FeTe4V4 (I4/m); PBEsol (remark: another spin order may be lower); magnetic moment per formula unit: 1.82 μB
Sc12Co6Ge (Im-3); r2SCAN; net moment per formula unit: 0.48 μB
Mn2V (C2/m); r2SCAN (remark: doubtful; another spin order may be lower); total spin moment: 4.11 μB/formula unit
Gd3Hg2Na3O8 (C2/m); r2SCAN; M_tot: 0.00 μB per formula unit
CaCo5O10 (C2/c); r2SCAN+U; net magnetic moment per f.u.: 0.00 μB
Co2Ni9Pt (P4/mmm); PBEsol (remark: another spin order may be lower); magnetic moment: 9.19 μB/formula unit
AgAlO4Si (R3c); r2SCAN; total magnetic moment: 0.00 μB/formula unit
BaRh4Sb12 (Im-3); r2SCAN; net moment per formula unit: 0.00 μB
Tl2FeF5 (P4/mmm); LDA+U; net magnetic moment: 0.00 μB/formula unit
β-copper(I) iodide (P-3m1); r2SCAN; net magnetic moment per f.u.: 0.00 μB
CuMn2NbO6 (R3); r2SCAN (remark: another spin order may be lower); magnetic moment: 2.0 μB per formula unit
Br2GeITl (Cm); r2SCAN+rVV10; total spin moment per formula unit: 0.00 μB
GaHfN (Pmn21); r2SCAN; total spin moment: 0.00 μB per formula unit
MoNb5Sb2 (P-4m2); r2SCAN; magnetic moment: 0.00 μB/formula unit
HfSi2Zr (Amm2); r2SCAN+rVV10; total magnetic moment: 0.00 μB per formula unit
C12Fe8La21Sn7 (Fm-3m); r2SCAN; M_tot: 0.00 μB per formula unit